[HSE06] zircon-type hafnium(IV) silicate, (F_O + Vac_Si) complex (remark: F_O–v_Si(+1) can rearrange into a lower defect; the host may rearrange around F_O–v_Si(+1); F_O–v_Si can rearrange into a lower defect): net spin moment at charge +1 = 2 Bohr magnetons
[r²SCAN] BeCN2 (space group I-4m2), at 300 K: 50% thermal conductivity accumulation frequency at 100 nm grain size = 202 cm-1, 90% thermal conductivity accumulation frequency at 100 nm grain size = 361 cm-1
[r²SCAN] Au4 Ba2 Mg1 Si3 (space group P-4m2): absorption cross section per unit volume of a small sphere in water from 400 to 700 nm = 19 μm²/μm³, absorption cross section per unit volume of a small sphere in water from 700 to 1350 nm = 7.5 μm²/μm³
[AM05] Ag2 Li1 Si1 (space group Fm-3m): lowest zone-center optical phonon frequency (negative if imaginary) = 106.6 cm-1
[r²SCAN] SrGe2 (space group P63mc): maximum ρλ over the transport axes = 203 ×10⁻¹⁶ Ω m²
[r²SCAN] F6 K1 Tc1 (space group P312): ΔE_f = -2.58 eV per atom
[r2SCAN+U+rVV10] As2 Cu1 F8 (space group C2/m): average QTAIM atomic volume of Cu = 10.4 Å³, average QTAIM atomic volume of As = 14.2 Å³, average QTAIM atomic volume of F = 15.5 Å³
[r²SCAN] Hf1 Si4 Zr5 (space group P4/m): calculated energy band gap = 0.00 eV
[HSE06] Cs2KRbAu2P2 (space group Pm), at 4 GPa: lowest zone-center optical phonon frequency (negative if imaginary) = 46.69 cm-1
[r2SCAN with HSE06 band edges] Ag1 Al1 S4 Zn2 (space group I-42m), Yb_Ag defect: number of unpaired spins in charge state +2 = 1, number of unpaired spins in charge state +1 = 0.00
[r²SCAN] Ca2Pt3O8 (space group C2/m), at 600 K: median group velocity of heat-carrying phonons along the direction of highest thermal conductivity = 2.1 km/s, median lifetime of heat-carrying phonons along the direction of highest thermal conductivity = 9.1 ps
[GGA-PBEsol] Ag1 Co1 Ru6 (space group P4/mmm), Au_Co defect, 1 in 4: substitution energy E_sub = 1.21 eV
[SCAN] Rb2 Sb2 Se3 Te1 (space group P1): calculated smallest direct gap = 1.569 eV
[r2SCAN+rVV10] Lu1 Te2 Tl1 (space group R-3m): thallium phonon band centre = 43 cm-1, lutetium phonon band centre = 90 cm-1, tellurium phonon band centre = 98 cm-1
[r²SCAN] marcasite-type iron diphosphide, at 300 K: 50% thermal conductivity accumulation frequency at 100 nm grain size = 229 cm-1, 90% thermal conductivity accumulation frequency at 100 nm grain size = 347 cm-1
[r2SCAN+SOC] argentic fluoride (space group I4/mcm), (101) surface, 6.1 Å film: E_vac − E_F = 7.10 eV
[r²SCAN] Ag1 Ba1 Ge2 In1 (space group I-4m2): absorptive part of the interband relative permittivity at 3 eV = 18, absorptive part of the interband relative permittivity at 5 eV = 6.1
[r²SCAN] Pt3AgB (space group R-3m): average volume per atom = 14.5 Å³ per atom
[r2SCAN+rVV10 with HSE06 band edges] Se4 Te2 W3 (space group P-6m2), N_Te defect, in the growth that favours it most: formation energy E_f of the defect with charge 0 for a Fermi level at the top of the valence band = 0.85 eV, formation energy E_f of the defect with charge -1 for a Fermi level at the top of the valence band = 1.56 eV
[r²SCAN] trizinc tellurate (space group R3): refractive index n_⊥ for polarisation normal to c = 2.070, n (E ∥ c) = 2.037
[HSE06] Ba1 I1 Lu1 O6 (space group P312), +3% biaxial strain in the (0001) plane, other dimensions held: lowest zone-center optical phonon frequency (negative if imaginary) = 75.76 cm-1
[PBEsol+DMFT at 600 K with U = 6.6 eV and a fixed double counting] Fe6 Zn5 (space group C2/m), u: 6.6, double counting: fixed, bands: pbesol, kelvin: 600: DMFT magnetic-ion character of the band-edge states (lesser of the two edge values, 0 if there is no gap or a broad band defines it) = 0.00 %
[r2SCAN+rVV10] C5H10N7NaO2 (space group P-1): ΔE_hull = 188 meV/atom, cohesive energy of the solid = 4.40 eV per atom, density = 1.63 g/cm^3
[r²SCAN] ZnMnSeS (space group R3m): ΔE_hull = 18 meV/atom, cohesive energy of the solid = 3.51 eV per atom, density = 4.33 g/cm^3